Computed values

* ScTaAl4 (F-43m), neutral Sc-on-Al antisite, 24-atom cell: DFT-PBEsol density of states within about 0.4 eV of the Fermi level 0.455 states/eV per atom
* rhombohedral Sb, Ta_{Sb}, on 1 of 54 sublattice sites: DFT-PBEsol density of states within about 0.4 eV of the Fermi level 0.335 states/eV per atom
* Mo2Ba4SO7 (C2/m, #12): r²SCAN+rVV10 density of states within about 0.4 eV of the Fermi level 0.382 states/eV per atom
* Cr6MnCoSn4 (I4mm): PBEsol+SOC (remark: doubtful) density of states within about 0.4 eV of the Fermi level 1.071 states/eV per atom, largest spin moment on one atom 1.903 μB, largest orbital moment on one atom, in size 0.007 μB